We ran r²SCAN with HSE06 band edges on Tb on Ca's site in CaCuAs in P63/mmc (remark: 4f levels left out) and found that its transition level above valence band (+1/0) is 0.40 eV and its transition level below conduction band (+1/0) is 0.12 eV. When Cl6KTl2Y in P2_1/c is calculated with r²SCAN+rVV10, the hole mass (at 7° from the normal to the bc plane) is 2.1 m_e, the hole mass (along b) is 4.5 m_e and the hole mass (at 7° from c) is 11 m_e. When C16H10F4O2S2 in C2/c is calculated with r²SCAN+rVV10, the electron mass (at 29° from [101]) is 5.2 m_e, the electron mass (at 13° from [10−1]) is 13 m_e and the electron mass (along b) is 38 m_e. Experiment gives CSi (phase not stated) a formation enthalpy of -67 kJ/mol (298 K). When 27R-CSi is calculated with r2SCAN, the energy of formation is -0.30 eV per atom. When BBe2F2KO3 in R-3c is calculated with r2SCAN, the mean Bader basin volume (K) is 20.1 Å³, the mean Bader basin volume (Be) is 1.3 Å³, the mean Bader basin volume (B) is 1.7 Å³, the mean Bader basin volume (O) is 15.2 Å³ and the mean Bader basin volume (F) is 17.2 Å³. When electrons in Sr2InAlS5 in Cmc21 is calculated with HSE06 + SOC, the highest power factor over relaxation time (300 K) is 8.0 ×10¹⁰ W/(m K² s) and the highest power factor over relaxation time (900 K) is 35 ×10¹⁰ W/(m K² s). We ran HSE12s on Ga2Pt2ScZn2 in R-3m and found that its theoretical band gap is 0.00 eV. We ran HSE06 on FO10Si3Y3 in P2_1/c and found that its theoretical band gap is 7.05 eV. When AuBO3 in P2_1/c is calculated with HSE06, the theoretical layer band gap is 2.78 eV. When AuGeIn2Sr in I4mm is calculated with SevenNet-l3i5 (machine-learned potential), the energy of formation is -0.46 eV per atom. When Ti on Zr's site in monoclinic ZrO2 in P21/c is calculated with HSE06, the net spin moment (charge +1) is 1 μB, the net spin moment (charge 0) is 0 μB, the net spin moment (charge -1) is 1 μB and the net spin moment (charge -2) is 2 μB. We ran r²SCAN+U+rVV10 on YFe2I8 in C2/m and found that its net moment is 0.00 μB per atom. We ran r2SCAN on CrRh5Zn2 in I4/mmm and found that its interband ε2 (0.5 eV) is 98, its interband ε2 (0.75 eV) is 81, its interband ε2 (1 eV) is 65, its interband ε2 (1.25 eV) is 59, its interband ε2 (1.5 eV) is 47 and its interband ε2 (2 eV) is 36. We ran r²SCAN with HSE06 band edges on interstitial H (H_i) in BaO4W-II (defect formation energy minimized over growth conditions) and found that its formation energy with Fermi level in mid gap is 0.29 eV. We ran r²SCAN + SOC on La2O2Se in I4/mmm and found that its valence spin splitting is 0.00 meV, its valence spin splitting coefficient α is 0.00 eV Å, its conduction spin splitting is 0.00 meV and its conduction spin splitting coefficient α is 0.00 eV Å. When ordered AlP0.75Sb0.25 in P3m1 is calculated with rMS-RPBEl, the energy of formation is -0.47 eV per atom. We ran HSE06 on AlIn2N4Sc in R3m ((0001) biaxial strain, ε = +2%) and found that its theoretical band gap is 2.57 eV. We ran r²SCAN+U and PBEsol+U on quadruple perovskite Cu3Fe4O12Y in Im-3 and found that its static permittivity is 36.5. When LiMo4N5 in R3m is calculated with r2SCAN, the energy of formation is -0.61 eV per atom. When PdPt2Ga6 in P-3m1 is calculated with r2SCAN, the resistivity times mean free path along worst axis is 9.62 ×10⁻¹⁶ Ω m². We ran r²SCAN+rVV10 on Br5K4Tl in I4/m and found that its electron density of states mass is 4.6 m_e, its effective density of conduction states at 300 K is 2.5e+20 per cm³, its distance to the next conduction band is 0.34 eV, its hole mass is 0.93 m_e, its hole density of states mass is 4.4 m_e and its effective density of valence states at 300 K is 2.3e+20 per cm³. We ran r2SCAN on C2CaRu2 in Fddd and found that its density is 6.58 g/cm³, its energy above competing phases is 4 meV/atom, its cohesive energy is 6.11 eV/atom and its states at Fermi level is 0.16 per eV per atom. When Ni2P2O7 in C2/m is calculated with r²SCAN+U and HSE06, the electronic permittivity is 3.10, the ionic permittivity is 5.10, the refractive index is 1.76, the birefringence is 0.026, the reflectance below the gap is 0.076 and the electronic polarisability is 11.4 Å³ per formula unit. When interstitial O (O_i) in orthorhombic BaGeO3 (defect formation energy minimized over growth conditions) is calculated with r²SCAN with HSE06 band edges, the formation energy with Fermi level in mid gap is 2.17 eV. When Pt3S8Te in R-3m is calculated with r²SCAN+rVV10, the mean Bader charge (Pt) is 0.52 e, the mean Bader charge (Te) is 1.27 e and the mean Bader charge (S) is -0.36 e. When the (101) facet of O6Ti2V in P4_2/mnm (O termination above Ti, O, O and Ti, from the bulk band edges) is calculated with r²SCAN+U, the surface ionization energy is 6.76 eV. We ran r2SCAN on Al2IrMg in Cmcm and found that its interband ε2 (3 eV) is 11 and its interband ε2 (5 eV) is 6.7. We ran r²SCAN+rVV10 on LaS4Ta in I4_1/amd and found that its energy above hull is 68 meV/atom, its cohesive energy is 5.77 eV/atom, its density is 4.42 g/cm³ and its formation energy with spin-orbit coupling is -1.627 eV/atom. We ran r²SCAN+rVV10 on C6H5NO5S in P-1 and found that its mean Bader charge (C) is 0.46 e, its mean Bader charge (H) is 0.34 e, its mean Bader charge (O) is -1.33 e, its mean Bader charge (N) is -1.34 e and its mean Bader charge (S) is 3.52 e. When CuFePdPt in I-4m2 is calculated with EAM (force field), the lowest optical phonon at the zone centre (negative if imaginary) is 110.6 cm⁻¹. When CuIr2Y2 in Immm is calculated with PBEsol + SOC, the superconducting temperature at other mu star (0.10) is 1.8 K and the superconducting temperature at other mu star (0.16) is 0.59 K. We ran r2SCAN on NbO3Y in Pbcm and found that its energy of formation is -3.32 eV per atom.